DFT results

crystal & space group & method & maximum electromechanical coupling coefficient k_t² [%] & maximum longitudinal piezoelectric voltage coefficient [mV m/N] & max. harvester FoM e31,f²/ε [GPa] & highest piezoelectric coupling k² for thickness-shear vibration [%] \\
\hline
orthorhombic barium monoferrite & No. 36 & r2SCAN+U, with HSE06's ε∞ & 3.7 & 80.9 & 2.2 & 3.1 \\